Calculated properties

When amorphous Zn78Ga22 oxide is calculated with r²SCAN+rVV10 (remark: a learned potential made the glass), the electronic dielectric constant is 4.03 and the static dielectric constant is 12.5.

When non-crystalline silicon aluminum lithium barium oxide (Al/(Si+Al+Li+Ba) = 0.29, Li/(Si+Al+Li+Ba) = 0.17, Ba/(Si+Al+Li+Ba) = 0.07) is calculated with r²SCAN+rVV10 (remark: a learned potential made the glass), the electronic dielectric constant is 2.47 and the static dielectric constant is 6.93.